First-principles data

KFe₂S₂ in I4/mmm, No. 139
functional: HSE06 hybrid DFT
calculated VBM–CBM gap: 1.44 eV

HfVCo in Imma, No. 74
functional: r2SCAN meta-GGA
plasma energy: 3.47 eV
root mean square (RMS) electron velocity on the Fermi surface: 3.12 ×10⁵ m/s
product of resistivity and mean free path: 13.7 ×10⁻¹⁶ Ω m²
minimum plasma energy ħω_p: 3.20 eV
highest plasma frequency ω_p in any direction: 3.74 eV
electrical resistivity times electron mean free path (ρ·λ) for transport along the best axis: 11.3 ×10⁻¹⁶ Ω m²

MgHfPd₆ in P4/mmm, No. 123
functional: r2SCAN meta-GGA
number of 5d electrons per hafnium atom in filled states: 2.7
occupied Hf 5d band centre relative to E_F: -3.06 eV
number of 4d electrons per palladium atom in filled states: 9.4
occupied Pd 4d band centre relative to E_F: -2.71 eV

BaLaAgS₃ in P2₁/m, No. 11, (010) surface plane, 4.2 Å thick layer
functional: HISS+SOC
calculated VBM–CBM gap: 3.49 eV

Sc2Hf in C2/m
functional: r2SCAN meta-GGA
normalized volume derivative of the magnetic moment, (V/M)(dM/dV): -0.25
bulk modulus under hydrostatic loading: 70.9 GPa

TiSnO₄ in I4̄m2, No. 119, electrons in the conduction band
functional: r²SCAN with spin–orbit coupling
Seebeck coefficient S at T = 900 K and doping concentration 1e+18 cm⁻³: -702 μV/K
Seebeck coefficient S at T = 900 K and doping concentration 1e+19 cm⁻³: -503 μV/K
Seebeck coefficient S at T = 900 K and doping concentration 1e+20 cm⁻³: -305 μV/K
Seebeck coefficient S at T = 900 K and doping concentration 1e+21 cm⁻³: -115 μV/K

TiV2Tc3 in P-3m1
functional: r2SCAN meta-GGA
mean E_vac for a set of vacancies: 3.08 eV

Pm-3m ZrRu(100) on Pmn21 Cu2MgSiSe4(010)
functional: r²SCAN+rVV10
remark: this method failed a lab check: work of separation
ideal work of separation (W_sep): 2.14 J/m^2

CaMn₃O(PO₄)₃ in P2₁/m, No. 11, temp. 600 K
functional: r²SCAN+U
single-grain lattice thermal conductivity κ_l (a axis, 100 nm grain): 0.95 W m⁻¹ K⁻¹
lattice contribution to the thermal conductivity along b within one grain of size 100 nm: 2.2 W m⁻¹ K⁻¹
intragranular κ_lat along the c axis (grain size 100 nm): 1.3 W m⁻¹ K⁻¹

TlAgMnBr₆ in P312, No. 149
functional: r²SCAN+U+rVV10
average Bader volume per Tl atom: 21.1 Å3
average Bader volume per Ag atom: 18.3 Å3
average Bader volume per Mn atom: 12.3 Å3
average Bader volume per Br atom: 33.4 Å3

SrMg₂Ag in Cmcm, No. 63
functional: r2SCAN meta-GGA
N(E_F): 0.52 per eV per atom

Tl(0001) [P6₃/mmc]/CdTe(111)B [F4̄3m] interface
functional: r²SCAN+rVV10
remark: this method failed a lab check: work of separation
ideal work of separation (W_sep): 0.676 J/m^2

PtSiBi in R-3m
functional: r²SCAN+rVV10
mean net atomic charge of Pt from Bader analysis: -1.72 e
mean net atomic charge of Si from Bader analysis: 1.34 e
mean net atomic charge of Bi from Bader analysis: 0.38 e

glassy Se₀.₆₆Si₀.₃₄
functional: r²SCAN+rVV10
remark: a learned potential made the glass
volumetric mass density: 3.226 g/cc
Young's modulus: 12.887 GPa
mean coordination number (MCN): 2.683
average distance between bonded atoms: 2.293 Å
formation energy E_f: -0.390 eV per atom

RuGa/GaN(0001̄) stack
functional: r²SCAN with HSE06 band edges
remark: this method failed its lab check
n-type SBH: 1.63 eV
p-type SBH: 1.53 eV

Hf₄Mo₂Ga₃C₃ in C2/c, No. 15
functional: r2SCAN meta-GGA
electronic density of states N(E_F) with SO coupling: 0.28 per eV per atom

Cs2PdI2Br4 in I4/mmm
functional: HSE06 with spin–orbit coupling
σ_aa/τ at zero doping and T = 600 K: 9.8e-05 ×10¹⁸ per Ω m s
σ_aa/τ at zero doping and T = 900 K: 0.0044 ×10¹⁸ per Ω m s
c-axis electrical conductivity per relaxation time σ/τ of the undoped material at 600 K: 0.0013 ×10¹⁸ per Ω m s
c-axis electrical conductivity per relaxation time σ/τ of the undoped material at 900 K: 0.074 ×10¹⁸ per Ω m s

CaGeN in P4/nmm, +2% uniaxial strain along [001]
functional: r2SCAN meta-GGA
remark: without LO-TO splitting
highest-frequency Γ mode without LO–TO splitting: 716 cm⁻¹

δ-strontium metasilicate, point defect Er_{Sr}, site multiplicity 2, Wyckoff letter i, coordinates 0.08, 0.41, 0.34
functional: r²SCAN with HSE06 band edges
remark: 4f levels left out
(1+/0) thermodynamic transition level above the valence band edge: 6.09 eV
(1+/0) thermodynamic transition level below the conduction band edge: 0.10 eV

LiVSe₂ in R3m, No. 160, (0001) plane strained biaxially by +1.5%
functional: r2SCAN meta-GGA
V/N: 17.3 Å^3/atom

La₄Ga₂Ge₅ in P2/m, No. 10
functional: r2SCAN meta-GGA
shortest Ga–Ga distance: 2.45 Å
d_NN(Ga–Ge): 2.51 Å
shortest Ge–Ge distance: 2.55 Å
d_NN(La–Ge): 3.16 Å

glassy zirconium-oxygen (33.3 at.% Zr and 66.7 at.% O), point defect Sn_{Zr}, mean across sites
functional: HSE06 hybrid DFT
remark: this method failed its lab check; a learned potential made the glass
effective U for charge state -1: -1.16 eV

Ti2NiLi5 in I4/mmm
functional: MACE-MPA-0 (machine-learned potential)
lowest zone-centre optic mode frequency (negative when imaginary): 65.20 cm⁻¹

NaTl₂ in I4/mmm, No. 139
functional: r2SCAN meta-GGA
calculated SOC-corrected band gap: 0.00 eV